r²SCAN run on C2NS3Y6 (C2/m) finished: elastic constant (C46) = -8.0 GPa
r²SCAN run on B2CPrRh2 (I4/mmm) finished: elastic constant (C11) = 281 GPa, elastic constant (C12) = 185 GPa, elastic constant (C13) = 148 GPa, elastic constant (C33) = 313 GPa, elastic constant (C44) = 45.7 GPa, elastic constant (C66) = 147 GPa